According to r²SCAN, CdEr₂Ge₂ (P4/mbm) has a unscreened plasma energy of free electrons of 3.09 eV, a least unscreened plasma energy over polarisations of 2.86 eV, a lowest plasmon of 15.00 eV, a sunlight absorbed by an opaque piece of 50 %, a daylight through a 10 nm film of 22 % and a width of hyperbolic range of 0.00 eV.

At the r²SCAN level, YIrGaAl4 (P4/mmm) shows a unscreened plasma energy of free electrons of 4.63 eV, a least unscreened plasma energy over polarisations of 3.20 eV, a lowest plasmon of 16.31 eV, a sunlight absorbed by an opaque piece of 45 %, a daylight through a 10 nm film of 25 % and a width of hyperbolic range of 0.00 eV.

According to r²SCAN, Y4CuZn3 (P4/mmm) has a unscreened plasma energy of free electrons of 3.84 eV, a least unscreened plasma energy over polarisations of 3.52 eV, a lowest plasmon of 12.44 eV, a sunlight absorbed by an opaque piece of 47 %, a daylight through a 10 nm film of 31 % and a width of hyperbolic range of 0.00 eV.

According to r²SCAN, Au₂RhTa (I4̄m2) has a unscreened plasma energy of free electrons of 3.52 eV, a least unscreened plasma energy over polarisations of 2.50 eV, a lowest plasmon of 12.93 eV, a sunlight absorbed by an opaque piece of 46 %, a daylight through a 10 nm film of 16 % and a width of hyperbolic range of 0.00 eV.

At the r²SCAN level, ordered SrAu₂In₁.₅Al₀.₅ (P4̄m2) shows a unscreened plasma energy of free electrons of 4.99 eV, a least unscreened plasma energy over polarisations of 3.51 eV, a lowest plasmon of 8.76 eV, a plasmonic quality −ε1/ε2 at 633 nm of 0.67, a sunlight absorbed by an opaque piece of 30 % and a daylight through a 10 nm film of 28 %.

According to r²SCAN, TaCoZn2 (P4mm) has a unscreened plasma energy of free electrons of 4.59 eV, a least unscreened plasma energy over polarisations of 3.99 eV, a lowest plasmon of 16.04 eV, a sunlight absorbed by an opaque piece of 44 %, a daylight through a 10 nm film of 26 % and a width of hyperbolic range of 0.00 eV.

According to r²SCAN, Ir₅BaSi₃ (Cmcm) has a unscreened plasma energy of free electrons of 2.52 eV, a least unscreened plasma energy over polarisations of 1.68 eV, a sunlight absorbed by an opaque piece of 45 %, a daylight through a 10 nm film of 25 %, a width of hyperbolic range of 0.00 eV and a mean interband ε2 from 800 to 2500 nm of 40.

At the r²SCAN level, Al₄Ta₂C₅ (R3̄m) shows a unscreened plasma energy of free electrons of 2.98 eV, a least unscreened plasma energy over polarisations of 0.97 eV, a lowest plasmon of 1.53 eV, a width of clear window above plasmon of 0.00 eV, a sunlight absorbed by an opaque piece of 59 % and a daylight through a 10 nm film of 46 %.

According to r²SCAN, AuZrMg (P6₃/mmc) has a unscreened plasma energy of free electrons of 3.96 eV, a least unscreened plasma energy over polarisations of 3.28 eV, a lowest plasmon of 12.68 eV, a sunlight absorbed by an opaque piece of 45 %, a daylight through a 10 nm film of 25 % and a width of hyperbolic range of 0.00 eV.

At the r²SCAN level, Pd₇Sc₃ (C2/m) shows a unscreened plasma energy of free electrons of 3.63 eV, a least unscreened plasma energy over polarisations of 3.52 eV, a lowest plasmon of 9.56 eV, a sunlight absorbed by an opaque piece of 47 %, a daylight through a 10 nm film of 19 % and a width of hyperbolic range of 0.00 eV.

According to r²SCAN, Ir₃TmB₂ (P6/mmm) has a unscreened plasma energy of free electrons of 4.40 eV, a least unscreened plasma energy over polarisations of 3.31 eV, a lowest plasmon of 10.94 eV, a sunlight absorbed by an opaque piece of 44 %, a daylight through a 10 nm film of 23 % and a width of hyperbolic range of 0.00 eV.

According to r²SCAN, Zn₄Au₃RhLa₂ (P4̄m2) has a unscreened plasma energy of free electrons of 4.14 eV, a least unscreened plasma energy over polarisations of 3.75 eV, a lowest plasmon of 11.29 eV, a plasmonic quality −ε1/ε2 at 633 nm of 0.46, a sunlight absorbed by an opaque piece of 34 % and a daylight through a 10 nm film of 31 %.

According to r2SCAN+rVV10, Pd₂Te₃ (R3̄m) has a unscreened plasma energy of free electrons of 6.58 eV, a least unscreened plasma energy over polarisations of 6.19 eV, a lowest plasmon of 17.74 eV, a plasmonic quality −ε1/ε2 at 633 nm of 1.5, a sunlight absorbed by an opaque piece of 20 % and a daylight through a 10 nm film of 26 %.

At the r²SCAN level, RhTi₆Sb₂ (P6̄2m) shows a unscreened plasma energy of free electrons of 3.07 eV, a least unscreened plasma energy over polarisations of 1.69 eV, a lowest plasmon of 17.10 eV, a plasmonic quality −ε1/ε2 at 633 nm of 0.08, a sunlight absorbed by an opaque piece of 43 % and a daylight through a 10 nm film of 26 %.

According to r²SCAN, PdRh2Se4 (C2/m) has a unscreened plasma energy of free electrons of 3.29 eV, a least unscreened plasma energy over polarisations of 2.67 eV, a lowest plasmon of 20.42 eV, a plasmonic quality −ε1/ε2 at 633 nm of 0.01, a sunlight absorbed by an opaque piece of 46 % and a daylight through a 10 nm film of 28 %.

According to r2SCAN+rVV10, SrSbAs (Cmm2) has a unscreened plasma energy of free electrons of 3.41 eV, a least unscreened plasma energy over polarisations of 1.19 eV, a lowest plasmon of 13.25 eV, a plasmonic quality −ε1/ε2 at 633 nm of 0.49 and a sunlight absorbed by an opaque piece of 49 %.